Computed values

Compound, Symmetry, Method, Remark, Total magnetic moment [μB per formula unit]
PbAlB2O5F, Pmn21, DFT (r2SCAN), -, 0.00
iron cobalt sulfide Fe₃Co₃S₈, R3̄m, DFT-LDA, another spin order may be lower, 3.57